Computed values

| Crystal | Symmetry | Theory | Remark | Total spin moment [μB per formula unit] |
|---|---|---|---|---|
| Ca2O6RuY | C2/m | HSE06 | not the ground state | 3.0 |
| Br5I3V4 | Cm | r2SCAN+D3(BJ) | not the ground state | 12.0 |
| BiCsPbS3 | P3m1 | r2SCAN+rVV10 | - | 0.00 |
| AlGeN3Zn | Cc | r2SCAN | - | 0.00 |
| AlRhV6 | Pm-3 | r2SCAN | - | 0.00 |
| KTiCl3 | C2/m | r2SCAN+U | - | 0.00 |
| F2MnO3W | Cmcm | r2SCAN | - | 0.00 |
| CuH4Rh | P4/mmm | r2SCAN | - | 0.00 |
| B2O7SrTi2 | R32 | r2SCAN | another spin order may be lower | 2.00 |
| MoSe8Ti2Zr | C2/m | HSEsol | another spin order may be lower | 2.22 |
| AsBrSr2 | R-3m | r2SCAN+rVV10 | - | 0.00 |
| O8Ti3W | Immm | r2SCAN | another spin order may be lower | 1.97 |
| LaNaNiO6Ru | R3 | r2SCAN+U | the magnetic order is undecided | 0.00 |
| HoTi2Al | Cmmm | r2SCAN | 4f moments left out; the magnetic order is undecided | 0.3 |
| Al3GdPd | Cmmm | PBE+U | - | 0.00 |
| HfN3Ta2W3 | Pmmn | r2SCAN | - | 0.00 |